Simulation summary

compound & space group & functional & energy offset between the first and second valence bands [eV] \\
\hline
C$_7$H$_{13}$N$_3$O$_3$ & P-1 & r2SCAN+rVV10 & 0.00 \\
Cs$_4$PoO$_5$ & I4 & r2SCAN & 0.32 \\